rhombohedral Be4Hg3S6Se in R3m by r²SCAN -> volume of the conventional unit cell (hexagonal axes, 42 atoms) 813.2 Å³, volume per atom 19.36 Å³
rhombohedral KS2Sm in R-3m by r2SCAN+rVV10 -> volume of the conventional unit cell (hexagonal axes) 319.4 Å³, number of formula units Z 3
InRh2Si in P4/mmm by MACE-MPA-0 (machine-learned potential) -> volume of the conventional unit cell 59.67 Å³, number of formula units Z 1, volume per atom 14.92 Å³
MgAl3SnN5 in I-4 by r²SCAN -> volume of the conventional unit cell 936.0 Å³, number of formula units Z 8